Calculated properties

formula, symmetry, theory, unit cell volume (Z = 2) [Å³]
CdIn2GeN4, "I-42m, #121", HSE06, 228.1